junction between gallium nitride and Al0.375Ga0.625N (substrate: In0.125Al0.875N(0001)) by HSE06 + SOC -> conduction band step from GaN to Al0.375Ga0.625N 0.426 eV, computed band gap Eg of GaN 3.272 eV, computed band gap Eg of Al0.375Ga0.625N 4.009 eV
strontium gold hydride SrAuH3 in #160 by SG4 -> lowest optical phonon frequency at Γ (imaginary shown as negative) 64.40 cm⁻¹
TlPb2YCl8 in P2/m by r²SCAN+rVV10 -> volume 31 Å^3/atom
Sr2Ir4Ge3As in P-4m2 by DFT-r2SCAN -> formation enthalpy -0.7 eV per atom
intermetallic Ag2AuGa in #123 by DFT-r2SCAN -> average Bader charge of Ag 0.05 e, average Bader charge of Au -0.55 e, average Bader charge of Ga 0.45 e
nalipoite (Li2NaPO4), electrons in the conduction band by r²SCAN + SOC -> maximum PF/τ at room temperature 3.1 ×10¹⁰ W/(m K² s), maximum PF/τ at 600 K 8.8 ×10¹⁰ W/(m K² s), maximum PF/τ at 900 K 16 ×10¹⁰ W/(m K² s)
niobium zinc boride Nb5ZnB2 in #140 by DFT-r2SCAN -> Nb-4d N(EF) per eV per Nb atom 0.74, Zn-3d N(EF) per eV per Zn atom 0.049, B-2p N(EF) per eV per B atom 0.15
AlSrB3O7 in #67, electrons in the conduction band by HSE06 + SOC -> maximum PF/τ at room temperature 3.7 ×10¹⁰ W/(m K² s), maximum PF/τ at 600 K 10 ×10¹⁰ W/(m K² s), maximum PF/τ at 900 K 20 ×10¹⁰ W/(m K² s)
potassium sodium gallium antimonide K6Na3GaSb4 in #194, Eu_Na defect, at the allowed chemical potentials that minimize its formation energy by r²SCAN+rVV10 with HSE06 band edges -> formation energy at the VBM for charge state +1 -0.36 eV, formation energy at the VBM for charge state 0 0.91 eV, formation energy at the VBM for charge state -1 2.53 eV, formation energy at the VBM for charge state -2 4.09 eV, formation energy at the VBM for charge state -3 5.74 eV, formation energy at the VBM for charge state -4 6.92 eV
sodium barium oxide Na4BaO3 in #9 by DFT-r2SCAN -> formation enthalpy -1.6 eV per atom
Be2Ho2SiO7 in #113, calculated at 300 K by DFT-r2SCAN -> Λ_median of heat-carrying phonons 100 nm, median group velocity vg of the heat carriers 3.6 km s⁻¹, median relaxation time τ of the heat carriers 23 ps
K3Sr3AlP4 in P63mc by r²SCAN+rVV10 -> energy above the ground-state hull 0.0 meV atom⁻¹, cohesive energy per atom 3.39 eV per atom, ρ_calc 2.81 g/cm3
amorphous Al0.7Si0.3O1N0.43 on 4H-SiC by DFT-r2SCAN (remark: a learned potential made the glass) -> mass density of the insulator 2.69 g/cm3, optical dielectric constant of the insulator 2.88
calcium copper zinc germanide Ca2CuZn3Ge4 in #115 by DFT-r2SCAN -> ρ × λ (worst axis) 55.5 ×10⁻¹⁶ Ω m²
C3H4N4 in P-1 by DFT-HSE06 -> computed band gap 3.5 eV
ordered Hg0.5Cd0.5O in #12, V_O defect by DFT-HSE06 (remark: further charges may be stable; The perfect crystal gains by a distortion that a defect or a carrier set off in another calculation, so it is probably unstable at 0 K, and these numbers are for the undistorted form) -> (0/+1) donor level above the valence band 0.74 eV, (0/+1) donor level below the conduction band 1.25 eV
intermetallic TaW2Mo3 in #139 by r²SCAN+SOC (remark: doubtful: it includes the strain energy of another functional's geometry) -> formation enthalpy -0.1 eV per atom
strontium tin sulfide Sr3Sn2S7 in #55 by DFT-r2SCAN -> Vzz at the Sn nucleus -7.02 ×10²¹ V/m², ηQ(Sn) 0.79
Cu2MgSe2 in Pnnm by r²SCAN shifted to the HSE06 gap -> static refractive index n(0) 2.88, optical dielectric constant 8.30, refractive index n (λ = 589 nm) 3.02, static electronic birefringence 0.019, Δn(589 nm) 0.034, direct optical absorption onset E_onset at 1 μm⁻¹ 1.18 eV
rhenium boride ReB3 in #164 by DFT-r2SCAN -> ρ_calc 10.81 g/cm3, E_hull (compound itself excluded from the hull) 36 meV atom⁻¹, cohesive energy per atom 6.78 eV per atom, electronic DOS g(EF) 0.20 per eV per atom
Cu2P2O7 in #2 by DFT-HSE06 -> computed minimum vertical gap between the valence and conduction bands 3.90 eV
thallium silver manganese chloride TlAgMnCl6 in #149 by r²SCAN+U+rVV10 -> hole effective mass in the ab plane 1.7 mₑ, c-axis hole effective mass 1.3 mₑ
intermetallic Mo3Rh2Ir3 in #71 by DFT-r2SCAN -> N(EF) including spin-orbit coupling 0.69 per eV per atom
ZnSr2PSb in #36, under 4 GPa pressure by PBEsol+D3 (remark: doubtful: the gap is so narrow that the bands may be crossed or inverted) -> computed Eg^dir 0.264 eV